According to PBE, tetragonal Na2ZnSi5 (I-42d) has a magnetic moment per formula unit of 0.00 μB.
According to rVV10, tetragonal NpNi2Ge2 (I4/mmm) (remark: not the ground state) has a magnetic moment per formula unit of 4.02 μB.